First-principles data

PET-MAD-S 1.6 (machine-learned potential) predicts that W$_{2}$Ru$_{3}$Ni (space group Cm) (+2.4% biaxial strain in the (100) plane) has an atomic volume of 14 Å³/atom.
r2SCAN+rVV10 gives Ba$_{5}$V$_{5}$O$_{14}$ (space group Cm) an atomic volume of 14 Å³/atom.
r2SCAN gives CaLa$_{2}$Sn$_{5}$ (space group Cmcm) an atomic volume of 29 Å³/atom.
r2SCAN+U gives Cu$_{5}$V$_{2}$O$_{8}$ (space group P$\bar{4}$) an atomic volume of 12 Å³/atom.